{"formula": "Ag5InSn2", "sg": "#139", "xc": "DFT (r2SCAN)", "modulus of rigidity [GPa]": 13.6, "tensile modulus [GPa]": 38.5, "ν": 0.42, "calculated density [g/cc]": 9.31, "modulus of hydrostatic compression [GPa]": 79.1, "universal anisotropic index": 0.91}